Formula, Symmetry, System, Functional, Remark, Result, experimental value
EuCd2P2, P-3m1, -, B3LYP, -, formation energy per atom -0.73 eV per atom, -
MoTe2, R3m, -, "r2SCAN, on the structure from HSE06+D3", -, high-frequency dielectric constant calculated with r2SCAN 17.35, "MoTe2 (2H, P63/mmc): electronic permittivity = 8.4 (along c, 77 K, derived from reflectance at 1.6 um, liquid-nitrogen temperature)"
MgSrBaSi2O7, P21, -, r²SCAN, -, stiffness matrix element C11 139 GPa; stiffness matrix element C12 59.1 GPa; stiffness matrix element C13 62.0 GPa; stiffness matrix element C22 152 GPa; stiffness matrix element C23 69.7 GPa; stiffness matrix element C33 158 GPa, -
CuMg14ZnO16, Pmmm, -, r²SCAN, -, stiffness matrix element C11 294 GPa; stiffness matrix element C12 105 GPa; stiffness matrix element C13 113 GPa; stiffness matrix element C22 316 GPa; stiffness matrix element C23 98.3 GPa; stiffness matrix element C33 279 GPa, -
Zn6Pt3La2, P-62m, -, r²SCAN, -, plasma frequency 4.01 eV; rms Fermi velocity ⟨v_F²⟩^(1/2) 5.40 ×10⁵ m/s; bulk resistivity × electron mean free path 17.8 ×10⁻¹⁶ Ω m²; smallest intraband plasma frequency 3.45 eV; maximum Drude plasma frequency 4.94 eV; resistivity × MFP along the best axis 11.3 ×10⁻¹⁶ Ω m², -
C4H4Br2CuN8O6, P21/c, -, r2SCAN+rVV10, -, stiffness matrix element C46 -3.4 GPa, -
Rh4ZrY3, P4/mmm, "(001)-plane biaxial strain: +2%, cell clamped out of plane", r²SCAN, doubtful, E_strained − E_unstrained 13.59 meV per atom, -
NiLa2, Cmcm, -, r²SCAN, -, energy above the convex hull 29 meV per atom; atomization energy per atom 4.35 eV per atom; ρ 6.61 g/cm³, -
Hf0.57Al0.43O1.25N0.35 glass, -, -, r2SCAN+rVV10, a learned potential made the glass; this method failed its lab check; its conductivities tend to be low, thermal conductivity at 300 K from Allen-Feldman theory 0.840 W/(m·K); α(300 K) 0.337 mm²/s, -
V2LuLaO8, I-4m2, in the unit cell of LuInV2O8, CHGNet 0.3.0 (machine-learned potential), -, frequency of the lowest Γ-point optical mode (negative values denote imaginary frequencies) -106.3 cm⁻¹, -
C4H8CuN4O8, C2/c, "(11-1) surface, ending in O (out of HO3) over N, H, O, HO2 (out of HO3) and H", r2SCAN+rVV10, -, E_surf 0.22 J m-2, -
ScBa2AsO6, Fm-3m, -, r²SCAN, -, effective mass of electrons 0.58 m_e, -
HoMnO3, P63cm, -, r2SCAN+D4, 4f moments left out, total magnetic moment per atom 0.27 μB per atom, -
Ca2InGaS5, Cmc21, -, r²SCAN, signs depend on the cell's orientation, electronic contribution to the electro-optic coefficient r23 -0.21 pm/V; electronic contribution to the electro-optic coefficient r13 0.85 pm/V; electronic contribution to the electro-optic coefficient r51 0.88 pm/V; electronic contribution to the electro-optic coefficient r42 -0.21 pm/V; electronic contribution to the electro-optic coefficient r33 0.38 pm/V, -
wurtzite BeO, P63mc, +4.5% shear strain between [1-100] and [11-20], r2SCAN+D3(BJ)-ATM, -, "frequency of the lowest Γ-point optical mode (negative values denote imaginary frequencies) 334.2 cm⁻¹; average electronic part of the relative permittivity 2.949; n_avg (long-wavelength limit, mean over directions) 1.717", "unstrained BeO (P63mc): refractive index = 1.718 (powder, fired at 1700 C); unstrained BeO (wurtzite, P63mc): electronic permittivity = 3"
Hf3NiPd2Al3, P-62m, -, r²SCAN, -, "number of 3p electrons per aluminum atom in filled states 2.4; aluminum 3p band centre (filled states only, Fermi level at zero) -3.16 eV", -